{"formula": "tetragonal manganese mononitride", "xc": "DFT-PBEsol", "conventional cell volume (Z = 2) [Å³]": 34.03, "volume per atom [Å³]": 8.506}
{"formula": "MgHg2ZnSe4", "sg": "I-42m", "xc": "SevenNet-l3i5 (machine-learned potential)", "conventional cell volume [Å³]": 898.7, "number of formula units Z": 4}
{"formula": "Cd₃SnSi₂O₈", "sg": "C2/m", "xc": "DFT-HSE06", "conventional cell volume (28 atoms) [Å³]": 396.0}
{"formula": "arsenic monoselenide (AsSe)", "sg": "Fm3̄m", "xc": "MACE-MPA-0 (machine-learned potential)", "conventional cell volume (Z = 4) [Å³]": 175.8}
{"formula": "KRbAgRhF₆", "sg": "F4̄3m", "xc": "WC", "conventional cell volume (Z = 4) [Å³]": 643.7}
{"formula": "Cr₃MnO₈", "sg": "Cm", "xc": "DFT-r2SCAN", "conventional cell volume [Å³]": 260.1, "number of atoms in the cell": 24}
{"formula": "Ru₂FeSi", "sg": "P4/mmm", "xc": "DFT-r2SCAN", "conventional cell volume (Z = 1) [Å³]": 50.92, "volume per atom [Å³]": 12.73}
{"formula": "Cd₃S₂Se", "sg": "I4̄m2", "xc": "DFT-PBE", "conventional cell volume [Å³]": 332.5, "number of formula units Z": 2}